Calculated properties

Task: estimate the r2SCAN result for CaV₂As₂ (space group I4/mmm).
Answer: ΔHf -0.8 eV atom⁻¹

Task: estimate the r2SCAN with HSE06 band edges result for a fluorine atom occupying a selenium lattice site (F_Se) in MgZnSeS (space group P3m1) (remark: further charges may be stable).
Answer: number of unpaired electrons (q = +1) 0.00 and number of unpaired electrons (q = 0) 1

Task: estimate the r2SCAN result for an interstitial iron atom (Feᵢ) in La₁₅Ni₈O₃₂ (space group Cm).
Answer: ΔV on adding one Fe atom 20.8 Å^3 and Fe-induced change in net cell magnetic moment (one atom added) -2 Bohr magnetons

Q: What does r2SCAN give for bismuth vanadate (space group I4₁/a) (on the lattice of InVO4)?
A: The wavenumber of the lowest-lying optical phonon at the Brillouin zone centre (negative if imaginary) is 77.74 cm^-1.

Q: What does r2SCAN give for Mg₁₆TiAl₁₂ (space group I4̄3m)?
A: The density ρ is 2.26 g/cm³, the decomposition energy (negative if stable) is 49 meV/atom, the atomization energy per atom is 2.62 eV atom⁻¹ and the density of states at the Fermi level is 0.46 per eV per atom.

Q: What does r2SCAN+rVV10 give for Ba2Pd2Al (space group R-3m) (remark: elastically unstable)?
A: The density ρ is 5.36 g/cm³.

Task: estimate the r2SCAN result for CoAu₈ (space group I4/mmm).
Answer: magnetic moment 0.0 Bohr magnetons per atom

Q: What does r2SCAN+rVV10 shifted to the HSE06 gap give for CmS₂Br₂ (space group C2/m)?
A: The long-wavelength refractive index is 2.04, the ε_inf is 4.18, the 589 nm refractive index is 2.18, the long-wavelength Δn is 0.160, the Δn at 589 nm is 0.203 and the lowest photon energy with direct absorption coefficient α_dir ≥ 1 μm⁻¹ is 2.29 eV.